Formula  Symmetry  Case  Theory  Remark  Result
Na2Ni(C5O5)2·6H2O  P-1  -  r2SCAN+U+rVV10  -  effective mass m_n* for electrons 13° away from [011̄] 20 m_0; effective mass m_n* for electrons 6° away from [011] 32 m_0
Sr₃AsClBr₂  P4/mmm  point defect S_Br, 1/8 substitution  DFT-r2SCAN  -  unit cell dimension a 6.156 angstrom; c-axis lattice parameter 6.246 angstrom; average distance from the impurity site to the 4 nearest atoms 2.896 angstrom; lattice volume change on a per-atom basis -0.826 %
ZrW₂O₈  P3̄m1  electron transport  HSE06+SOC  -  peak relaxation-time-normalized power factor at 300 K with S at least 100 μV K⁻¹ in absolute value 8.5 ×10¹⁰ W/(m K² s)
a-Hf₀.₆Ta₀.₄O₁.₆N₀.₄ gate dielectric on 4H-SiC  -  -  DFT-r2SCAN  a learned potential made the glass  insulator mass density ρ 8.75 g cm⁻³; ion-clamped dielectric constant of the insulator 4.81
Cs₂RhF₆  I4/mmm  -  DFT-r2SCAN  -  compression modulus 18 GPa
amorphous Si94Zr6 oxynitride with 77% N  -  -  r2SCAN with HSE06's shift  a learned potential made the glass  computed optical gap E_opt from Tauc extrapolation 3.96 eV; index of refraction at 633 nm 1.990
YSc2ZnC  P4/mmm  -  DFT-r2SCAN  -  elastic tensor component C11 187 GPa; elastic tensor component C12 64.2 GPa; elastic tensor component C13 29.8 GPa; elastic tensor component C33 195 GPa; elastic tensor component C44 60.8 GPa; elastic tensor component C66 63.2 GPa
KNaPdCl₆  P312  -  r2SCAN+rVV10  -  energy offset between the first and second valence bands 0.02 eV
Mn6BP  C2  -  DFT-r2SCAN  -  Drude plasma energy ħΩ_p 0.95 eV; RMS Fermi velocity 0.84 ×10⁵ m/s; interconnect figure of merit ρλ 51.0 ×10⁻¹⁶ Ω m²; smallest principal plasma frequency 0.79 eV; plasma frequency along the direction where it is highest 1.04 eV; figure of merit ρλ along the optimal transport axis 43.2 ×10⁻¹⁶ Ω m²
ScGe₂  Cmcm  T = 600 K  DFT-r2SCAN  -  percentage ratio of third-order to harmonic forces under classical thermal sampling 27; percentage contribution of four-phonon processes to the scattering of heat-carrying phonons 14; percentage contribution of tunneling to thermal conductivity 6
InMoOF2  P4/mmm  -  DFT-HSE06  -  maximum magnitude of the atomic-sphere moment μ(Mo) 1.59 μB
amorphous Si–Al–B–O (21.7 at.% Si, 11.8 at.% Al, 2.1 at.% B and 64.3 at.% O)  -  -  r2SCAN+rVV10  a learned potential made the glass  volumetric mass density 2.368 g cm⁻³; E 71.502 GPa; average cation coordination number 3.977; average bond length 1.657 angstrom; ΔE_form -2.972 eV per atom
tetragonal Ta₂Se(001) on rhombohedral NaHoS₂(0001)  -  -  r2SCAN+rVV10 with HSE06 band edges  this method failed a lab check: a barrier's change between two metals on one substrate; 4f levels left out  n-type barrier height 2.59 eV; p-type barrier height 0.524 eV
Zn2SnSiN4  I-4  -  DFT-r2SCAN  -  largest longitudinal piezoelectric stress constant 0.61 C/m²; maximum longitudinal piezoelectric coefficient d_33* 2.4 pC/N; maximum shear piezoelectric coefficient d 4.4 pC/N; magnitude of the hydrostatic piezoelectric coefficient d_h 0.0 pC/N; effective g_33 along the optimum direction 25.1 mV m/N; largest electromechanical coupling k_t² 1.1 %
Mn2Sn2O5  P63/mmc  -  r2SCAN+U+rVV10  -  mean atomic volume 14 Å3/atom
NdFe4Al8  I4/mmm  -  DFT-r2SCAN  -  absorption cross section per unit volume of a small sphere in water from 400 to 700 nm 14 μm²/μm³; absorption cross section per unit volume of a small sphere in water from 700 to 1350 nm 5.5 μm²/μm³
Co2NiZnN  P4/mmm  -  DFT-r2SCAN  -  average Bader volume of Co 10.6 Å^3; average Bader volume of Ni 10.8 Å^3; average Bader volume of Zn 12.2 Å^3; average Bader volume of N 7.8 Å^3
hexagonal Ta₄AlC₃(0001) on top of α-Cr₂O₃(0001)  -  -  r2SCAN+rVV10  -  minimum interfacial distance 1.79 angstrom; interface dipole potential 1.64 eV
amorphous Si₂N₂O  -  point defect P_O  DFT-HSE06  this method missed its lab check in oxides; a learned potential made the glass  spread (1σ) across sites of the vertical defect level above E_v for charge +1 to 0 0.39 eV; spread (1σ) across sites of the vertical defect level above E_v for charge 0 to -1 0.60 eV; spread (1σ) across sites of the vertical defect level above E_v for charge -1 to 0 0.80 eV
BaCe(AsO₄)₂  P3̄  -  DFT-r2SCAN  -  As 4s orbital occupancy per atom 0.5; VBM-referenced center of mass of the occupied As 4s partial DOS -7.74 eV; As 4p orbital occupancy per atom 1.2; VBM-referenced center of mass of the occupied As 4p partial DOS -4.24 eV; O 2p orbital occupancy per atom 4.9; VBM-referenced center of mass of the occupied O 2p partial DOS -1.98 eV
amorphous Hf–Si–O (24.7 at.% Hf, 8.7 at.% Si and 66.7 at.% O)  -  -  r2SCAN+rVV10  a learned potential made the glass  density d 7.42 g cm⁻³
Ca₃MnN₃  P6₃/m  -  DFT-HSE06  -  electronic dielectric constant 5.98; refractive index n 2.45; birefringence Δn 0.272; below-gap reflectance 0.176; electronic polarizability volume 16.6 Å³ per formula unit
Ba₈RhPt₂Sb  P2/m  -  DFT-r2SCAN  -  average Bader charge of Ba 0.96 e; average Bader charge of Rh -1.91 e; average Bader charge of Pt -1.92 e; average Bader charge of Sb -1.93 e
α-O  -  -  PBEsol+D3(BJ)  -  wavenumber of the lowest-lying optical phonon at the Brillouin zone centre (negative if imaginary) 77.28 cm-1
amorphous Al67La33 oxynitride with 38% N  -  -  r2SCAN+rVV10  a learned potential made the glass  Cahill minimum lattice thermal conductivity at 300 K 1.1 W/(m K); glass-limit thermal conductivity from Cahill's formula for T ≫ Θ_D 1.2 W/(m K); longitudinal wave velocity 6.12 km/s; transverse sound velocity 3.25 km/s
HfCoGe  Pnma  under uniaxial strain of +1.5% in the [010] direction  DFT-r2SCAN  -  electronic DOS in a window of about ±0.4 eV centered on the Fermi energy 0.670 states/eV per atom; energy difference ΔE with respect to the unstrained lattice 2.133 meV per atom; uniaxial stress (tension positive) 2.942 GPa
(101̄1)-oriented Ti₂Ru₃As₂ surface  R3m  terminated by a half-occupied layer of As over Ru, Ti, Ru, As and Ru, from the bulk band edges  DFT-HSE06  -  surface electron affinity 3.3 eV
Ca₂Ni₁₆In  R3m  -  DFT-r2SCAN  -  μ_0M_s 0.39 T; P(E_F) -71 %
YMg₄Ni  Pmma  -  DFT-r2SCAN  -  Y 4d projected DOS at the Fermi level (states/eV per Y atom) 1.15; Ni 3d projected DOS at the Fermi level (states/eV per Ni atom) 0.45
(110)-oriented Li₄GeO₄ surface  Cmcm  terminated by Li over 2 Li, from the bulk band edges  DFT-r2SCAN  -  surface electron affinity 0.4 eV
ordered LiIn₀.₅Ga₀.₅S₂  I4̄  pressurized to 8 GPa  GLLB-SC  -  computed lowest direct band-gap energy E_dir 4.869 eV
geikielite (MgTiO₃)  -  (101̄7) face  DFT-r2SCAN  -  surface formation energy 1.2 J/m^2